DFT results

| compound | symmetry | method | result |
|---|---|---|---|
| Cu2ZnSnS2Te2 | Fmm2 | GGA-PBEsol | cell volume (Z = 4) 751.6 Å³ |
| RbBa2NpO5 | Immm | r²SCAN+U | unit cell volume (Z = 2) 356.8 Å³ |
| Co3PdNi2 | P3m1 | EAM (force field) | volume of the unit cell (6 atoms) 71.03 Å³ |
| TbCu6Al6 | Immm | r²SCAN | unit cell volume (26 atoms) 371.0 Å³; volume per atom 14.27 Å³ |
| Ca2N | R-3m | GGA-PBE | volume of the conventional unit cell (hexagonal axes, 9 atoms) 216.6 Å³; volume per atom 24.07 Å³ |
| Mo | P6/mmm | GAM | cell volume V 48.18 Å³; number of atoms in the cell 3 |
| Ta2Co3Ru | R-3m | GGA-PBEsol | cell volume V (hexagonal axes, 18 atoms) 232.9 Å³ |
| LaZnPO | R-3m | HSE | unit cell volume (hexagonal axes, Z = 6) 444.0 Å³ |
| ordered SnS1.25Se0.75 | Pm | PBE+D3(BJ) | volume of the unit cell 284.5 Å³; number of atoms in the cell 12 |
| WMoSi2 | P4mm | r²SCAN | unit-cell volume 55.82 Å³; number of formula units Z 1; volume per atom 13.96 Å³ |
| half-Heusler YbPtBi | - | r²SCAN+rVV10 | unit-cell volume 296.9 Å³; number of formula units Z 4 |
| Na2ZnS2 | Ibam | r²SCAN+rVV10 | unit cell volume 410.0 Å³; number of formula units Z 4; volume per atom 20.50 Å³ |